DFT results

AlPt₄Mg₂Si₃ [P-4m2, No. 115]; r2SCAN; interband ε2 (0.5 eV): 68; interband ε2 (0.75 eV): 51; interband ε2 (1 eV): 35; interband ε2 (1.25 eV): 29; interband ε2 (1.5 eV): 22; interband ε2 (2 eV): 14
Au₃NaGe [Pa-3, No. 205]; r2SCAN; interband ε2 (0.5 eV): 74; interband ε2 (0.75 eV): 70; interband ε2 (1 eV): 51; interband ε2 (1.25 eV): 46; interband ε2 (1.5 eV): 35; interband ε2 (2 eV): 23
Sn₆SeS₅ [C2/m, No. 12]; r2SCAN+rVV10; interband ε2 (3 eV): 23; interband ε2 (5 eV): 6.1
Sn₃Zr₅Se [P6₃/mcm, No. 193]; r2SCAN; interband ε2 (3 eV): 15; interband ε2 (5 eV): 10
Sn₄Pd₃Ca₂ [Cmce, No. 64]; r2SCAN; interband ε2 (0.5 eV): 115; interband ε2 (0.75 eV): 54; interband ε2 (1 eV): 36; interband ε2 (1.25 eV): 28; interband ε2 (1.5 eV): 23; interband ε2 (2 eV): 14
Ga₂CoTa₆ [P-62m, No. 189]; r2SCAN; interband ε2 (3 eV): 18; interband ε2 (5 eV): 13
rock salt BiLa; r2SCAN+rVV10; interband ε2 (0.5 eV): 4.7; interband ε2 (0.75 eV): 12; interband ε2 (1 eV): 12; interband ε2 (1.25 eV): 13; interband ε2 (1.5 eV): 12; interband ε2 (2 eV): 9.7
Tl₂Au₂Rb [C2/m, No. 12]; r2SCAN; interband ε2 (0.5 eV): 29; interband ε2 (0.75 eV): 34; interband ε2 (1 eV): 26; interband ε2 (1.25 eV): 20; interband ε2 (1.5 eV): 17; interband ε2 (2 eV): 14
Pd₂Ba₃P₃ [Cmcm, No. 63]; r2SCAN+rVV10; interband ε2 (0.5 eV): 9.8; interband ε2 (0.75 eV): 3.8; interband ε2 (1 eV): 5.1; interband ε2 (1.25 eV): 11; interband ε2 (1.5 eV): 10; interband ε2 (2 eV): 7.2
AlCr₂ [P-3m1, No. 164]; r2SCAN; interband ε2 (3 eV): 19; interband ε2 (5 eV): 9.0
HfMg₂Sc₂ [I4/mmm, No. 139]; r2SCAN; interband ε2 (0.5 eV): 65; interband ε2 (0.75 eV): 42; interband ε2 (1 eV): 42; interband ε2 (1.25 eV): 35; interband ε2 (1.5 eV): 33; interband ε2 (2 eV): 21
RhPt2Zn4 [I4/mmm]; r2SCAN; interband ε2 (3 eV): 11; interband ε2 (5 eV): 5.7